DFT results

r²SCAN run on NbPt2Cu (space group I4/mmm) finished: electronic density of states N(EF) with SO coupling = 0.39 per eV per atom, cohesive energy with SOC = 5.70 eV atom⁻¹
r²SCAN run on Rh2AgB (space group R3m) finished: electric field gradient (EFG) Vzz at silver nuclei = -1.83 ×10²¹ V/m², electric field gradient asymmetry η at the silver nucleus = 0.00, electric field gradient (EFG) Vzz at boron nuclei = -0.27 ×10²¹ V/m², electric field gradient asymmetry η at the boron nucleus = 0.00, B quadrupolar coupling constant CQ (absolute value) = 0.266 MHz, highest NQR transition frequency for B = 0.133 MHz
r²SCAN run on Na3TmSi2O7 (space group P63) (remark: 4f levels left out) finished: ΔE_hull = 9 meV atom⁻¹, mass density = 3.91 g/cc
r2SCAN+rVV10 run on AcIBrF (space group R3m) finished: ΔE_hull = 10 meV atom⁻¹, cohesive energy per atom = 4.88 eV atom⁻¹, mass density = 6.03 g/cc, formation enthalpy with spin-orbit coupling = -2.953 eV atom⁻¹
LDA run on C4O2S4 (space group P21/c) finished: directionally averaged hole effective mass (harmonic mean) = 3.953 m0
r2SCAN+U+rVV10 shifted to the HSE06 gap run on PbInCrCl6 (space group P312) finished: calculated absorption edge offset above Eg = 0.15 eV, direct-transition absorption onset at α = 10 × 10⁴ cm⁻¹ = 2.52 eV, α_direct at λ = 589 nm = 0.00 per μm, theoretical maximum power conversion efficiency of a 0.5 μm thick solar cell from direct absorption = 11.3 %
r2SCAN+U run on SrNiTi(PO4)3 (space group R3) finished: elastic tensor component C15 = 2.4 GPa
r²SCAN run on Mn3FeIr12 (space group P4/mmm) finished: Fe–Ir nearest-neighbor distance = 2.69 Å, Ir–Ir nearest-neighbor distance = 2.69 Å, Mn–Ir nearest-neighbor distance = 2.70 Å
r²SCAN run on Sr6GeO8 (space group Fm-3m) finished: average LO phonon energy = 60 meV
r2SCAN+U run on Co3MnF12 (space group C2/c) finished: bulk modulus K = 34 GPa
r²SCAN run on K2YNpO6 (space group Fm-3m) finished: heat of formation = -2.9 eV atom⁻¹
MACE-MPA-0 (machine-learned potential) run on BaZrPbO5 (space group C2/c) (remark: without LO-TO splitting) finished: highest optical phonon frequency at Γ = 697 cm^-1
r2SCAN+rVV10 run on melt-quenched amorphous As40Te33Se27 (remark: a learned potential made the glass) finished: harmonic heat capacity at 100 K = 0.200 J g⁻¹ K⁻¹, harmonic heat capacity at 150 K = 0.231 J g⁻¹ K⁻¹, harmonic heat capacity at 200 K = 0.245 J g⁻¹ K⁻¹, harmonic heat capacity at 250 K = 0.252 J g⁻¹ K⁻¹, harmonic heat capacity at 300 K = 0.257 J g⁻¹ K⁻¹, harmonic heat capacity at 400 K = 0.261 J g⁻¹ K⁻¹
r2SCAN+rVV10 run on MgHg2Te3 (space group Cc), for T = 300 K finished: size of cubic forces relative to harmonic forces in per cent for classical thermal motion = 27, percentage share of four-phonon interactions in the scattering of heat-conducting phonons = 36
HSE06 + SOC run on C14H16N2O8Zn (space group P-1), holes finished: 600 K Seebeck coefficient when doped to 1e+18 carriers per cubic centimeter = 737 μV/K, 600 K Seebeck coefficient when doped to 1e+19 carriers per cubic centimeter = 539 μV/K, 600 K Seebeck coefficient when doped to 1e+20 carriers per cubic centimeter = 341 μV/K, 600 K Seebeck coefficient when doped to 1e+21 carriers per cubic centimeter = 146 μV/K
AM05 run on FePt4Ni2Pd (space group Pm), with the lattice vectors of FeCo4Ni2Pd finished: net magnetization = 0.6 Bohr magnetons per atom
r2SCAN+U run on CsPdPuCl6 (space group P312) finished: average volume per atom = 35 Å3/atom
r²SCAN run on Ta4AlC3 (space group P63/mmc), dilute Ga solute (remark: it replaces Al; with a chemical potential of -0.16 eV for the replaced atom) finished: solution energy relative to the elemental solute = -0.12 eV
r²SCAN run on Sr4Th3UN8 (space group R-3m) finished: Bader partial charge averaged over Sr sites = 1.39 e, Bader partial charge averaged over Th sites = 2.28 e, Bader partial charge averaged over U sites = 2.29 e, Bader partial charge averaged over N sites = -1.84 e
r²SCAN run on HgPtO2 (space group R-3m) finished: ε″ (interband, 0.5 eV) = 21, ε″ (interband, 0.75 eV) = 35, ε″ (interband, 1 eV) = 42, ε″ (interband, 1.25 eV) = 20, ε″ (interband, 1.5 eV) = 12, ε″ (interband, 2 eV) = 6.7
r2SCAN+rVV10 run on Ru4GaGe3 (space group P4/mmm) finished: bulk modulus K = 239 GPa
r²SCAN run on MgRuP (space group P4/nmm) finished: Ru 4d partial density of states at the Fermi level per eV per Ru atom = 0.64, P 3p partial density of states at the Fermi level per eV per P atom = 0.32
r2SCAN+rVV10 run on HgCdSe2 (space group Cm) finished: electron effective mass = 0.03 m0
r2SCAN and r2SCAN+rVV10 run on Ca2MgBiSb (space group Cmc21) finished: ε(0) = 20
r2SCAN+rVV10 run on CsNaLiBr3 (space group Cmcm) finished: electron effective mass = 0.36 m0
r²SCAN run on SrWON2 (space group Pca21) finished: electron DOS mass mde = 1.4 m0, Nc at 300 K = 4e+19 cm⁻³, CB1–CB2 separation = 0.00 eV, effective mass of holes = 1.6 m0, hole DOS effective mass = 6.1 m0, effective density of states for holes at T = 300 K = 3.8e+20 cm⁻³
r2SCAN+rVV10 run on Sn6AsTe3Se2 (space group C2/m) finished: ρλ along the worst axis = 29.7 ×10⁻¹⁶ Ω m²
HSE06 + SOC run on orthorhombic barium disilicide, n-type carriers finished: 900 K Seebeck coefficient when doped to 1e+18 carriers per cubic centimeter = -722 μV/K, 900 K Seebeck coefficient when doped to 1e+19 carriers per cubic centimeter = -534 μV/K, 900 K Seebeck coefficient when doped to 1e+20 carriers per cubic centimeter = -339 μV/K, 900 K Seebeck coefficient when doped to 1e+21 carriers per cubic centimeter = -158 μV/K
r²SCAN run on RhTi2Se4 (space group C2/m) finished: elastic tensor component C11 = 153 GPa, elastic tensor component C12 = 60.9 GPa, elastic tensor component C13 = 58.4 GPa, elastic tensor component C22 = 158 GPa, elastic tensor component C23 = 64.3 GPa, elastic tensor component C33 = 149 GPa
HSE run on Mg2Hg4MnZnTe8 (space group I-42m) finished: heat of formation = -0.6 eV atom⁻¹
HSE run on WRu2Ir (space group P4/mmm) finished: calculated electronic band gap = 0.0 eV
HSE06+D3(BJ) run on Ga2Si4O11 (space group P-1) finished: bulk modulus K = 66 GPa